r²SCAN+U gives MoAsO4 [P2_1/c] a cell volume of 337.7 Å³ and a number of formula units Z of 4.
r2SCAN predicts that Gd3CuO6 [P-1] has a cell volume (10 atoms) of 133.6 Å³.
r2SCAN predicts that IrHo2 [Pnma] has a cell volume (Z = 4) of 282.7 Å³ and a volume per atom of 23.56 Å³.
rigid-ion Morse (force field) gives ordered Ge0.5Sn0.5O2 [Cmmm] a cell volume of 127.6 Å³, a number of atoms in the cell of 12 and a volume per atom of 10.64 Å³.
r2SCAN gives CaSbAsO6 [P-31m] a cell volume (Z = 2) of 225.2 Å³.
r2SCAN gives ZnLi2SiS4 [Pmn2_1] a cell volume of 308.8 Å³, a number of atoms in the cell of 16 and a volume per atom of 19.30 Å³.
PBEsol gives TiNi3Al8 [C222] a cell volume of 357.3 Å³ and a number of formula units Z of 2.
r2SCAN predicts that Sn4Hf5 [P6_3/mcm] has a cell volume of 388.4 Å³ and a number of atoms in the cell of 18.
PBEsol predicts that KTaSe3 [Pm-3m] has a cell volume (5 atoms) of 128.9 Å³.
r2SCAN predicts that TaYO4 [Cmmm] has a cell volume of 158.7 Å³, a number of formula units Z of 2 and a volume per atom of 13.22 Å³.
r2SCAN gives MnCo4Ga3 [Pmmm] a cell volume (8 atoms) of 93.92 Å³.
PBEsol predicts that La2RhC [Immm] has a cell volume (8 atoms) of 202.7 Å³.
PBEsol gives CaO [P6_3/mmc] a cell volume (4 atoms) of 54.30 Å³.
GFN1-xTB (tight binding) gives GaIn2N3 [Imm2] a cell volume of 187.7 Å³, a number of formula units Z of 2 and a volume per atom of 15.64 Å³.
r²SCAN+rVV10 gives BeKSbSe3 [P2_1/m] a cell volume of 334.6 Å³, a number of atoms in the cell of 12 and a volume per atom of 27.88 Å³.
r2SCAN predicts that Mo4In3N8 [Pmma] has a cell volume (Z = 2) of 343.5 Å³.
LAK predicts that MoNbCN [P-6m2] has a cell volume of 89.18 Å³ and a number of formula units Z of 2.
r2SCAN gives Os3W [P6_3/mmc] a cell volume of 115.6 Å³ and a number of formula units Z of 2.
CHGNet 0.3.0 (machine-learned potential) predicts that ZrTaC2 [R-3m] has a cell volume (hexagonal axes) of 145.3 Å³ and a number of formula units Z of 3.
r2SCAN gives Al3CeC3 [P6_3/mmc] a cell volume (14 atoms) of 179.8 Å³.
r²SCAN+rVV10 predicts that CsPbMgCl6 [P312] has a cell volume (9 atoms) of 303.1 Å³.
r2SCAN gives GaAgTe2 [I-42d] a cell volume (16 atoms) of 491.5 Å³.
r2SCAN gives Ti36ScSi17N18 [P-6m2] a cell volume of 888.5 Å³ and a number of formula units Z of 1.
PBEsol predicts that In2Zn2NiPdZr2 [P-4m2] has a cell volume (8 atoms) of 133.9 Å³.
PBEsol gives SnSiGe2 [P-4m2] a cell volume of 98.49 Å³, a number of atoms in the cell of 4 and a volume per atom of 24.62 Å³.
PBEsol predicts that InGa6P7 [R3m] has a cell volume (hexagonal axes, Z = 3) of 874.4 Å³.
r²SCAN+rVV10 gives Hf2PNSe [R-3m] a cell volume (hexagonal axes) of 545.7 Å³ and a number of formula units Z of 6.
r2SCAN gives BCl3 [P6_3/m] a cell volume (8 atoms) of 222.1 Å³.
r2SCAN gives Li2InAlF6 [Imm2] a cell volume of 256.8 Å³ and a number of atoms in the cell of 20.
r2SCAN predicts that GaSbO4 [I41md] has a cell volume of 258.0 Å³ and a number of formula units Z of 4.
HSE06 predicts that NbNiLiO4 [P4_122] has a cell volume of 307.7 Å³, a number of formula units Z of 4 and a volume per atom of 10.99 Å³.
PBEsol predicts that AuK2P [Cmcm] has a cell volume of 437.0 Å³ and a number of formula units Z of 4.